| formula | space group | theory | result |
|---|---|---|---|
| BaLaNO | #160 | DFT (PBEsol) | volume of the conventional unit cell (hexagonal axes) 232.3 Å³; number of atoms in the cell 12 |
| Ti6HfV2In3 | #65 | r2SCAN meta-GGA | unit cell volume (24 atoms) 428.5 Å³ |